Simulation summary

According to r²SCAN, ZrSc3N4 in Cmmm has a total magnetic moment of 0.00 μB/formula unit.
According to r²SCAN+rVV10, Bi4Ba8O17 in Cm has a net magnetic moment of 0.00 μB/formula unit.
At the HSE06+D3 level, GeSi3C4 in Pmn21 shows a net moment per formula unit of 0.00 μB.
According to r²SCAN, strontium pyroniobate (Sr2Nb2O7) in P21 has a total spin moment of 0.00 μB/formula unit.